First-principles data

| formula | space group | system | method | remark | result | observed |
|---|---|---|---|---|---|---|
| Cu2MoTe4 | I-42m | - | r²SCAN+rVV10 | - | hydrostatic pressure coefficient of the energy gap -94.1 meV/GPa; calculated change in band gap per unit volumetric strain 2.38 eV; calculated slope of the minimum direct gap vs. ln(V/V_0) 2.34 eV; bulk modulus B 25.3 GPa | - |
| ScPd2AuZn2 | P-3m1, no. 164 | - | DFT (r2SCAN) | - | ω_p 6.13 eV; root-mean-square Fermi velocity 7.04 ×10⁵ m/s; ρλ 9.50 ×10⁻¹⁶ Ω m²; minimum plasma energy ħω_p 5.83 eV; ħω_p (max) 6.28 eV; ρλ product along the best axis 9.29 ×10⁻¹⁶ Ω m² | - |
| TiNb3S8 | P2/m | - | vdW-DF-cx | - | calculated bandgap 0.00 eV | - |
| Ca2MgSb2 | Cmc21, no. 36 | - | HSE06+SOC | - | thermopower S (undoped, T = 600 K) -135 μV/K; thermopower S (undoped, T = 900 K) -133 μV/K | - |
| MoBO3 | R-3c | - | r²SCANh | - | calculated lowest direct bandgap 3.08 eV; calculated band gap with SOC 2.86 eV; crystal density 5.16 g/cm^3; E_compound − E_competing phases -20 meV atom⁻¹ | - |
| Na3Ag3W2O6F6 | R-3, no. 148 | - | DFT (r2SCAN) | - | Ag 4d orbital occupancy per atom 9.9; VBM-referenced center of mass of the occupied Ag 4d partial DOS -1.54 eV; W 5d orbital occupancy per atom 3.1; VBM-referenced center of mass of the occupied W 5d partial DOS -5.31 eV; O 2p orbital occupancy per atom 4.8; VBM-referenced center of mass of the occupied O 2p partial DOS -3.52 eV | - |
| La2PtNiB2N2 | P-4m2, no. 115 | - | HISS+SOC | - | density of electronic states g(E) within roughly 0.2 eV on either side of the Fermi level 0.264 states/eV per atom | - |
| CsFe2S3 | Cmcm, no. 63 | - | r²SCAN+SOC | - | m_L(Fe) with the spin axis along [0.04 1 0] 0.033 μB; m_L(Fe) with the spin axis along [1 −0.02 0] 0.032 μB | - |
| LiPrGe | P-62m | electrons | hybrid DFT (HSE06) | - | peak relaxation-time-normalized power factor at 600 K 10 ×10¹⁰ W/(m K² s); peak relaxation-time-normalized power factor at 900 K 14 ×10¹⁰ W/(m K² s) | - |
| LaY2Fe3Si6 | C2/m | - | hybrid DFT (HSE06) | - | formation energy from the elements -0.31 eV/atom | - |
| Ba8In2Si | C2/m | - | DFT (r2SCAN) | - | elastic stiffness C11 25.4 GPa; elastic stiffness C12 10.9 GPa; elastic stiffness C13 8.9 GPa; elastic stiffness C22 33.4 GPa; elastic stiffness C23 9.8 GPa; elastic stiffness C33 26.6 GPa | - |
| Ba3SnO (100) contact to tetragonal barium titanate (110) | - | - | r²SCAN+rVV10 with HSE06 band edges | this method failed a lab check: a barrier's change between two metals on one substrate | electron injection barrier -0.01 eV; hole injection barrier 3.29 eV | - |
| Rb2ThF6 | P-62m, no. 189 | T/K = 300 | DFT (r2SCAN) | - | median velocity of phonons carrying heat along the worst-conducting direction 1.4 km s⁻¹; median relaxation time τ of the heat carriers in the most thermally resistive direction 7.9 ps | - |
| ZnSc2GeO6 | P21/c | - | r²SCAN+U | - | magnetic moment 0.00 μ_B/atom | - |
| La2Pt4Ge3P | Pm | - | DFT (r2SCAN) | - | average net Bader charge per La atom 1.65 e; average net Bader charge per Pt atom -0.97 e; average net Bader charge per Ge atom 0.26 e; average net Bader charge per P atom -0.19 e | - |
| AgCl3 | R-3m | - | r²SCAN+rVV10 | - | Ag 4d orbital occupancy per atom 9.9; VBM-referenced center of mass of the occupied Ag 4d partial DOS -2.28 eV; Cl 3p orbital occupancy per atom 5.2; VBM-referenced center of mass of the occupied Cl 3p partial DOS -3.09 eV | - |
| HgAl2S4 | Fd-3m | - | DFT (r2SCAN) | - | shear modulus 35.1 GPa; Young's modulus 92.9 GPa; Poisson's ratio 0.32; crystal density 4.63 g/cm^3; bulk modulus B 88.1 GPa; universal anisotropy factor A_U 1.9 | density = 4.68 g/cm³ (spinel, metastable high-pressure phase, X-ray density) |
| FeRh2B | Pnma, no. 62 | - | DFT (r2SCAN) | - | Fermi-level density of states 0.43 per eV per atom | - |
| HfOsSi | Ima2, no. 46 | - | DFT (r2SCAN) | - | Hf 5d orbital occupancy per atom 3.1; occupied Hf 5d band center relative to the Fermi level -3.20 eV; Os 5d orbital occupancy per atom 7.1; occupied Os 5d band center relative to the Fermi level -3.04 eV; Si 3p orbital occupancy per atom 2.9; occupied Si 3p band center relative to the Fermi level -4.21 eV | - |
| NiSi on ZnSe(110) | - | - | DFT (r2SCAN) | - | specific interface energy γ_i 1.46 J m⁻² | - |
| β-RuP4 | P-1 | O on P's site, site 2i at 0.27 0.43 0.45, in the growth that favours it most | r²SCAN with HSE06 band edges | - | formation energy in the +1 charge state with the Fermi level at the valence band maximum 1.28 eV; formation energy in the 0 charge state with the Fermi level at the valence band maximum 2.35 eV; formation energy in the -1 charge state with the Fermi level at the valence band maximum 3.79 eV; formation energy in the -2 charge state with the Fermi level at the valence band maximum 6.05 eV; formation energy in the -3 charge state with the Fermi level at the valence band maximum 8.48 eV | - |
| InPu2Cl6 | P-31m, no. 162 | - | r²SCAN+U | - | E_hull 118 meV atom⁻¹; crystal density 4.39 g/cm^3 | - |
| Cu2MnSnTe2S2 | C2, no. 5 | - | DFT (r2SCAN) | - | electron effective mass 0.19 mₑ | - |
| Ga4Al3Sb7 | R3, no. 146 | neutral interstitial copper, vs. pure elements, 28 atoms/cell | DFT-PBEsol | - | E_form 1.57 eV | - |